Simulation summary

According to r2SCAN, CsNaCdO2 in C2/m has a unit-cell volume (20 atoms) of 404.4 Å³.
According to PBEsol+D3(BJ), RbAuS2 in P4/mbm has a cell volume V (Z = 2) of 194.9 Å³.
At the HSE06 level, magnesium tungsten oxide in I41/a shows a unit cell volume of 263.4 Å³, a number of atoms in the cell of 24 and a volume per atom of 10.98 Å³.
According to PBE+D2, SnZnTe2 in P-6m2 has a volume of the conventional unit cell (Z = 2) of 288.6 Å³ and a volume per atom of 36.07 Å³.
According to HSE06, Gd3YO6 in R-3 has a cell volume (hexagonal axes, 60 atoms) of 933.6 Å³.
At the PET-MAD-S 1.6 (machine-learned potential) level, Fr3Bi in Fm-3m shows a unit cell volume of 939.4 Å³, a number of formula units Z of 4 and a volume per atom of 58.71 Å³.
At the PBEsol level, Sc2SbBr2 in P-3m1 shows a unit-cell volume (Z = 1) of 133.6 Å³ and a volume per atom of 26.72 Å³.
According to HSE06, Rb2GeH5F in I4mm has a volume of the unit cell (Z = 2) of 290.8 Å³.
At the r2SCAN level, MoNi4 in C2/m shows a unit cell volume of 117.4 Å³ and a number of atoms in the cell of 10.
According to HSE06, InGaP2 in Pmn21 has a unit cell volume of 183.4 Å³ and a number of atoms in the cell of 8.
At the r2SCAN level, CrW3O12 in P1 shows a volume of the conventional unit cell (16 atoms) of 204.8 Å³ and a volume per atom of 12.80 Å³.
According to PBEsol, HfPt6Ga in P4/mmm has a cell volume V (8 atoms) of 122.3 Å³.
At the MACE-MPA-0 (machine-learned potential) level, CdCu2O3 in P2/m shows a volume of the conventional unit cell (6 atoms) of 72.43 Å³.
According to r2SCAN, CaHfSiO5 in C2/c has a unit cell volume of 405.4 Å³ and a number of formula units Z of 4.
At the r2SCAN+rVV10 level, CdSc2Se4 in Fd-3m shows a volume of the unit cell of 1416 Å³ and a number of formula units Z of 8.
According to r2SCAN, lithium tetrasilicate in Ccc2 has a unit cell volume of 735.0 Å³ and a number of formula units Z of 4.
At the SCAN+rVV10 level, silver aluminium telluride in Pmn21 shows a unit cell volume (8 atoms) of 241.2 Å³.
At the r2SCAN level, Cs2K2SSe in R3m shows a cell volume (hexagonal axes) of 764.3 Å³ and a number of atoms in the cell of 18.
According to r2SCAN, monoclinic KO3Cl has a volume of the conventional unit cell of 168.7 Å³, a number of formula units Z of 2 and a volume per atom of 16.87 Å³.
At the EAM (force field) level, FePtCo6 in P4/mmm shows a unit cell volume (Z = 1) of 92.02 Å³.
According to PBEsol, HfPdNiAl in P-3m1 has a volume of the conventional unit cell of 122.7 Å³ and a number of formula units Z of 2.
At the r2SCAN level, Sn2O(CO3) in P212121 shows a volume of the unit cell of 459.2 Å³, a number of atoms in the cell of 28 and a volume per atom of 16.40 Å³.
At the RPBE level, HfAs in Fm-3m shows a unit cell volume (8 atoms) of 165.6 Å³.
At the SevenNet-l3i5 (machine-learned potential) level, lead pyrotantalate in C2/m shows a cell volume V of 412.0 Å³ and a number of atoms in the cell of 22.